First-principles data

Within PET-OMAD-S (machine-learned potential), a (100)-oriented surface of SrAu2ZnSn (I-4m2) (thickness t = 6.6 Å) is found to have a surface energy σ of 0.77 J/m^2.

Within r2SCAN, YBe3 (R-3m) is found to have a net magnetic moment μ of 0.00 Bohr magnetons per atom.

Ag8Cd4FeSn3Se12S4 (Cm) was studied in r²SCAN+rVV10, where its calculated electronic band gap equals 0.00 eV.

Within r²SCAN+rVV10, CsGeBrF2 (P21/m) is found to have a number of electrons in occupied 4p states per Br atom of 5.5, an occupied Br 4p band center relative to the valence band maximum of -1.49 eV, a number of electrons in occupied 2p states per F atom of 5.6 and an occupied F 2p band center relative to the valence band maximum of -4.02 eV.

Within SOGGA, Al (P6/mmm) is found to have a N(E) within ~0.2 eV of EF of 0.501 states/eV per atom.

N3SO2F (Cc) (1 GPa) was studied in HSE06+D3(BJ), where its lowest optical phonon frequency at Γ (imaginary shown as negative) equals 53.04 1/cm.

LaPt3Ge (I4mm) was studied in r2SCAN (remark: metallic, and in good metals electrons carry most of the heat), where its bulk modulus divided by modulus of rigidity equals 2.98, its longitudinal acoustic velocity equals 4.05 km/s, its transverse speed of sound equals 1.95 km/s, its average sound velocity equals 2.20 km/s, its TD equals 244 K and its κL,min equals 0.62 W/m-K.

ScNbPt2Sn2 (Pmn21) was studied in HSE06+SOC, where its intrinsic electrical conductivity divided by the relaxation time at 600 K equals 0.0014 ×10¹⁸ per Ω m s and its intrinsic electrical conductivity divided by the relaxation time at 900 K equals 0.041 ×10¹⁸ per Ω m s.

A randomly mixed alloy of Y5Ir0.5Rh1.5In4 (Pbam) was studied in r2SCAN, where its E_form equals -0.79 eV/atom.

Within SevenNet-l3i5 (machine-learned potential), a (101)-oriented surface of Zr2BiO2 (I4/mmm) (thickness t = 10.6 Å) is found to have a surface energy σ of 0.83 J/m^2.

Co2Ni2Pt (C2/m) was studied in r2SCAN (remark: metallic, and in good metals electrons carry most of the heat), where its bulk modulus divided by modulus of rigidity equals 2.38, its longitudinal acoustic velocity equals 5.26 km/s, its transverse speed of sound equals 2.73 km/s, its average sound velocity equals 3.06 km/s, its TD equals 400 K and its κL,min equals 1.2 W/m-K.

Within r2SCAN, BaZrF6 (P21/c) is found to have a cv at 298 K of 0.497 J/(g K).